DFT results

r2SCAN with HSE06 band edges gives H vacancy in cotunnite-type CaH2 in Pnma (site 4c at 0.36 0.25 0.43, in the growth that favours it most) (remark: further charges may be stable) a defect formation energy ΔHD,q (q = +1, EF = EV) of -2.32 eV, a defect formation energy ΔHD,q (q = 0, EF = EV) of 0.41 eV and a defect formation energy ΔHD,q (q = -1, EF = EV) of 4.39 eV.
r2SCAN+rVV10 with HSE06 band edges predicts that Fe on Y's site in YAgTe2 in P-421m (in the growth that favours it most) (remark: further charges may be stable) has a defect formation energy ΔHD,q (q = +1, EF = EV) of 1.89 eV, a defect formation energy ΔHD,q (q = 0, EF = EV) of 1.19 eV, a defect formation energy ΔHD,q (q = -1, EF = EV) of 1.45 eV and a defect formation energy ΔHD,q (q = -2, EF = EV) of 2.75 eV.
r2SCAN with HSE06 band edges predicts that a Ca vacancy defect in V4Bi6CaO20 in P-1 (growth conditions giving the lowest defect formation energy) has a defect formation energy ΔHD,q (q = +4, EF = EV) of 1.52 eV, a defect formation energy ΔHD,q (q = +2, EF = EV) of 2.21 eV and a defect formation energy ΔHD,q (q = -2, EF = EV) of 4.78 eV.
r2SCAN with HSE06 band edges predicts that P on Si's site in CaSi(BO3)2 in R-3 (in the growth that favours it most) has a defect formation energy ΔHD,q (q = +1, EF = EV) of -1.84 eV, a defect formation energy ΔHD,q (q = 0, EF = EV) of 4.29 eV and a defect formation energy ΔHD,q (q = -1, EF = EV) of 8.87 eV.